DFT results

Zn<sub>23</sub>Ho<sub>6</sub> (space group Fm-3m)
functional: DFT (r2SCAN)
wavelength of the dip in R(λ): 480 nm
reflectance at the dip minimum: 56 %

Th3P4-type La<sub>3</sub>Te<sub>4</sub>
functional: r²SCAN+rVV10
wavelength of the dip in R(λ): 460 nm
reflectance at the dip minimum: 33 %

Au<sub>2</sub>CuMg<sub>4</sub> (space group R-3m)
functional: DFT (r2SCAN)
wavelength of the dip in R(λ): 500 nm
reflectance at the dip minimum: 63 %

Ir<sub>4</sub>HfLa<sub>2</sub>Ge<sub>3</sub> (space group P-4m2)
functional: DFT (r2SCAN)
wavelength of the dip in R(λ): 550 nm
reflectance at the dip minimum: 40 %

ZnAuTi<sub>2</sub> (space group P4/mmm)
functional: DFT (r2SCAN)
wavelength of the dip in R(λ): 570 nm
reflectance at the dip minimum: 46 %

Sc5Rh6Cu (space group Immm)
functional: DFT (r2SCAN)
wavelength of the dip in R(λ): 430 nm
reflectance at the dip minimum: 38 %

CeRh3B (space group Pm-3m)
functional: DFT (r2SCAN)
wavelength of the dip in R(λ): 530 nm
reflectance at the dip minimum: 51 %

PbPd<sub>2</sub>Sc (space group Fm-3m)
functional: DFT (r2SCAN)
wavelength of the dip in R(λ): 480 nm
reflectance at the dip minimum: 34 %